| compound | space group | method | remark | M_tot [μB per formula unit] |
|---|---|---|---|---|
| UAgP2 | I4/mmm | PBEsol+SOC | doubtful; another spin order may be lower | 0.72 |
| Co6PtNi | P-6m2 | r²SCAN | - | 11.93 |
| Hf2N2Po | C2/c | HSE06 | - | 0.00 |
| CsCoCl3 | P63/mmc | LDA | other calculations of this phase find no net moment | 3.0 |
| Co4Pt4Ni | I4/mmm | GAM | - | 10.19 |
| pyrite-type CdSe2 | - | r2SCAN+rVV10 | - | 0.00 |
| BaCr4Sb2O12 | I4/m | r2SCAN+U | - | 0.00 |
| KInBr4 | Pnna | r2SCANh | - | 0.00 |
| betaII-Li2CoSiO4 | - | PBE | - | 0.00 |
| Cu2HgSiTe2Se2 | Fmm2 | r²SCAN | - | 0.00 |
| BiCrSnO6 | P42nm | r2SCAN+U | - | 0.00 |
| LiNi2 | Imma | r2SCAN+rVV10 | another spin order may be lower | 1.04 |
| ScMoBe4 | P-6m2 | rev-vdW-DF2 | - | 0.00 |
| Ba2Sb2Te5 | P21212 | r²SCAN | - | 0.00 |
| RbOH·3H2O | Amm2 | r2SCAN+rVV10 | - | 0.00 |
| MnRh2Lu | Fm-3m | WC | - | 4.41 |